{"compound": "amorphous As14Si7S79", "method": "r2SCAN+D3", "remark": "a learned potential made the glass", "energy of formation (E_form) [eV atom⁻¹]": -0.119}
{"compound": "AlGaPt", "space_group": "#216", "method": "r2SCAN meta-GGA", "net magnetic moment μ [μ_B/atom]": 0.0}